Computed values

Cs₂TaBiO₆ (cesium tantalum bismuth oxide) (Fm3̄m, cubic); HSE06 (remark: doubtful); calculated E_gap 0.89 eV
ordered TiPtGe₀.₅Si₀.₅ (R3m, rhombohedral), (0001)-plane biaxial strain: -2%; HSE06; calculated min. direct gap 2.090 eV
Co2Mn3O8 (Pmn21); HSE06; calculated minimum direct energy gap 2.29 eV
Sc₅Ru₆Sb (scandium ruthenium antimonide) (Immm, orthorhombic); r²SCAN; imaginary part of the interband dielectric function at 3 eV 15; imaginary part of the interband dielectric function at 5 eV 15